Calculated properties

hybrid DFT (HSE06) predicts that a (111) slab of ScRhTe (space group F-43m) (outermost layer a half layer of Te, subsurface Rh, from the bulk band edges) has a surface electron affinity of 4.03 eV.

hybrid DFT (HSE06) predicts that C on O's site next to Mg on In's site in bixbyite In2O3 (space group Ia-3) (remark: C_O–Mg_In(+5) may not be converged; C_O(+6) may not be converged; the host may rearrange around Mg_In(+1)) has a pair binding energy (isolated defects minus complex) for Fermi level at the host's own trapped hole's level of 2.52 eV.

r2SCAN with HSE06 band edges predicts that Vac(Lu) in Lu2O2(O2) (space group C2/m) (remark: further charges may be stable) has a zero-phonon transition energy for electron capture by the q = -2 defect of 3.58 eV, a relaxation energy E_rel (electron capture, initial charge -2) of 1.16 eV, a mean phonon energy E_ph for capture of an electron by the -2 charge state of 90 meV, a classical barrier for nonradiative electron capture in the -2 charge state of 1.27 eV, an emission peak energy for radiative electron capture in charge state -2 of 2.43 eV and a FWHM at 300 K of the luminescence from electron capture by a centre of charge -2 of 0.78 eV.

r2SCAN+rVV10, against HSE06's band edges gives Be on Al's site in Al3SbI6 (space group Cm) an acceptor CTL w.r.t. VBM of 0.46 eV, a distance of the deepest charge transition level from the closer band edge of 0.46 eV, a peak position of the acceptor luminescence band of 1.07 eV and a classical capture barrier height in the configuration coordinate diagram of 0.57 eV.